Compound	Symmetry	Theory	Remark	Result
NaLi3Sn2	P6_3/mmc	DFT-r2SCAN	-	cell volume 265.3 Å³; number of atoms in the cell 12
Sc4SiC2S	P-6m2	DFT-r2SCAN	-	cell volume 127.7 Å³; number of formula units Z 1
MnCoGe	P6_3/mmc	PET-OMat-S (machine-learned potential)	-	cell volume (Z = 2) 73.84 Å³
ScHfRh2	Fm-3m	SevenNet-l3i5 (machine-learned potential)	-	cell volume 276.2 Å³; number of atoms in the cell 16
BaCu2O2	I4_1/amd	rigid-ion Morse (force field)	doubtful: it relaxed to a cell whose proportions differ from the given one's by over 8%	cell volume 321.0 Å³; number of formula units Z 4
In3TaF6	P-1	DFT-r2SCAN	-	cell volume (Z = 4) 770.4 Å³
ScMo2N3	P63/mmc	DFT-r2SCAN	-	cell volume 123.8 Å³; number of atoms in the cell 12
Li4MoCo3P4	Amm2	MACE-MPA-0 (machine-learned potential)	-	cell volume (24 atoms) 337.3 Å³; volume per atom 14.06 Å³
LiSiB6	Cmce	DFT-r2SCAN	-	cell volume (64 atoms) 563.2 Å³; volume per atom 8.800 Å³
CaCu5In7	Imm2	DFT-r2SCAN	-	cell volume (26 atoms) 488.5 Å³
Zn2OS	I-42d	r²SCAN+rVV10	-	cell volume (16 atoms) 241.6 Å³
Zn2PbSb	Pm	revPBE	-	cell volume 95.80 Å³; number of formula units Z 1; volume per atom 23.95 Å³
Ca2STe	P4/mmm	DFT-PBEsol	-	cell volume (4 atoms) 108.1 Å³
NiPt3S4	Cmmm	DFT-r2SCAN	-	cell volume (Z = 2) 286.4 Å³; volume per atom 17.90 Å³
CdCl2-type CdBr2	R-3m	r²SCAN+rVV10	-	cell volume (hexagonal axes, 9 atoms) 259.0 Å³; volume per atom 28.78 Å³
CrFeCoAg	F-43m	DFT-PBEsol	-	cell volume (Z = 4) 210.9 Å³
CoAlF6	R-3	DFT-PBEsol	-	cell volume (hexagonal axes) 278.4 Å³; number of atoms in the cell 24
Al2TeSe	P-6m2	r²SCAN+rVV10	-	cell volume 224.3 Å³; number of atoms in the cell 8
Cs4HgC16	P-3m1	DFT-PBEsol	-	cell volume 456.1 Å³; number of formula units Z 1
Cu2O	Pn-3m	rigid-ion Morse (force field)	-	cell volume 77.87 Å³; number of formula units Z 2
BaPbSn2O6	P4/mmm	DFT-PBEsol	-	cell volume (10 atoms) 137.4 Å³
BaMn2C2	I4/mmm	SevenNet-0 (machine-learned potential)	-	cell volume (10 atoms) 145.3 Å³; volume per atom 14.53 Å³
Zr2Si	I4/mcm	PET-MAD-S 1.6 (machine-learned potential)	-	cell volume 235.0 Å³; number of atoms in the cell 12; volume per atom 19.58 Å³
zinc-blende AlP	-	DFT-PBE	-	cell volume (8 atoms) 166.9 Å³
Mn6AlGaC2	Fm-3m	CHGNet 0.3.0 (machine-learned potential)	-	cell volume 441.2 Å³; number of atoms in the cell 40
W2CoCuAl4	R-3m	SevenNet-0 (machine-learned potential)	-	cell volume (hexagonal axes) 341.6 Å³; number of formula units Z 3
BeMnSiO4	Cc	r²SCAN+U	-	cell volume 305.5 Å³; number of atoms in the cell 28; volume per atom 10.91 Å³
P2O3	P4_2/mcm	DFT-r2SCAN	-	cell volume 108.4 Å³; number of formula units Z 2
Sc2Ti2O7	C2/m	DFT (LDA)	-	cell volume 276.7 Å³; number of formula units Z 2
NaZr8TaC8Bi2	R-3m	DFT-r2SCAN	-	cell volume (hexagonal axes, 60 atoms) 915.0 Å³
Sn3GeSi2N8	Pm	DFT-PBEsol	-	cell volume 189.4 Å³; number of formula units Z 1; volume per atom 13.53 Å³
La3Y3Hg3Mg2Al	Imm2	DFT-PBEsol	-	cell volume (Z = 2) 642.8 Å³